Computed values

Li3FeO4 (space group Cmmm) by DFT (r2SCAN) => maximum on-site magnetic moment 2.11 Bohr magnetons, magnetisation μ_0M 0.00 T, E(lowest non-FM order) − E(FM) -4 meV per magnetic atom
AlRh(BO3)2 (space group R-3), temperature: 300, grain: 20, mass of: Al, mass: 102.9 by Boltzmann equation in r2SCAN, with Al's mass set to 102.9 => coherence fraction κ_C/(κ_P + κ_C) at 300 K from r2SCAN BTE calculations with one element's mass modified 1 %, four-phonon scattering fraction for heat-carrying modes at 300 K from the Boltzmann transport equation with r2SCAN and an altered atomic mass for one element 2 %, Λ_50 at 300 K (phonon BTE, r2SCAN, mass of one element changed) 124.0 nm, mean phonon thermal conductivity κ_ph for 20 nm grains at 300 K from the Boltzmann transport equation with r2SCAN force constants and an altered mass for one atomic species 7.61 W/mK
MgAlCH (space group P3m1) by DFT (r2SCAN) => V/N 11.4 Å3/atom
Bi2CoTcO6 (space group R3) by DFT (r2SCAN) => ρ_calc 8.75 g cm⁻³, energy relative to competing phases 55 meV per atom, cohesive energy 4.60 eV atom⁻¹
Rb2NbBr6Cl (space group Fd-3m) by DFT (r2SCAN) => total magnetic moment per atom 0.00 Bohr magnetons per atom
L12 LaPd3 (space group Pm-3m), under biaxial strain of -1.2% in the (001) plane by DFT (r2SCAN) => frequency of the lowest Γ-point optical mode (negative values denote imaginary frequencies) 91.99 cm-1
cooperite (PtS) by r2SCAN+rVV10 => ρ_calc 10.22 g cm⁻³, energy relative to competing phases -101 meV per atom, cohesive energy 5.12 eV atom⁻¹; vs expt.: density 10.254 g/cm³ (cooperite, X-ray), cohesive energy 921 kJ/mol (heats of formation)
NaCl-type YTe by r2SCAN+rVV10 => solar-weighted absorptance of a planar surface 41 %, −Re(ε)/Im(ε) at a wavelength of 532 nm 0.03, reflectance R at λ = 532 nm 22 %, luminous transmittance in daylight (10 nm film) 77 %
HgSe (space group I4) by hybrid DFT (HSE06) => calculated direct band gap 2.53 eV; vs expt.: HgSe (F-43m): band gap 0.0 eV (zero-gap material)
BiSbTe3 (space group R-3m), sheet, 2-layer by DFT-LDA => cleaving energy 0.42 J m-2
KN3 (space group R-3m) by DFT (r2SCAN) => ρ_calc 2.02 g cm⁻³, energy relative to competing phases 59 meV per atom, cohesive energy 3.94 eV atom⁻¹; vs expt.: KN3 (I4/mcm): density 2.04 g/cm³ (293 K)
AgPt (space group P4/mmm) by PET-OMAD-S (machine-learned potential) => V/N 15.7 Å3/atom
Cd2TiSnO6 (space group R3) by PET-OMAD-S (machine-learned potential) => V/N 12.4 Å3/atom
TaWTi2 (space group Fm-3m) by DFT (PBE) (remark: doubtful: it includes the strain energy of another functional's geometry) => formation energy per atom 0.13 eV atom⁻¹
RbTaWO6 (space group P41) by DFT (r2SCAN) => V/N 15.5 Å3/atom
Sb2SeTe2, sheet, two layers, turned 180°, Te over Se by HSE06@PBE => calculated direct band gap 0.739 eV
Rb2SrPtSe5 (space group P21/m), no spin by r2SCAN+rVV10 => calculated band gap 1.01 eV
K2Mo2Br5Cl3 (space group C2) by DFT (r2SCAN) => ρ_calc 3.54 g cm⁻³, energy relative to competing phases 20 meV per atom, cohesive energy 3.28 eV atom⁻¹
Sn8Si17O32S18 (space group P-3m1) by r2SCAN+rVV10 => total magnetic moment per atom 0.00 Bohr magnetons per atom
AgAlSe2 (space group P-4m2) by hybrid DFT (HSE06) => calculated band gap 1.85 eV; vs expt.: AgAlSe2 (chalcopyrite, I-42d): band gap 2.55 eV
SiC (space group Cmmm), sheared by +2.25% between the [010] and [100] axes by PBE+D3(BJ) => G_H 56.28 GPa, VRH Young's modulus 145.7 GPa, strain energy 0.271 meV per atom, τ_shear 0.292 GPa, Poisson's ratio ν_H in the Hill approximation 0.294; vs expt.: unstrained SiC (4H, P63mc): Poisson's ratio 0.14; unstrained SiC (phase not stated): shear modulus 174 GPa; unstrained SiC (α, P63mc): Young's modulus 414 GPa (ceramic)
BaTm2O4 (space group Cmcm) by DFT (PBE) => formation energy per atom -3.30 eV atom⁻¹
Li2BaAg (space group P4/nmm) by DFT (r2SCAN) => ρ_calc 3.53 g cm⁻³, cohesive energy 2.08 eV atom⁻¹, density of states at the Fermi level 0.612 per eV per atom
LaThB2N2 (space group P21/m) by DFT (r2SCAN) => formation energy per atom -1.30 eV atom⁻¹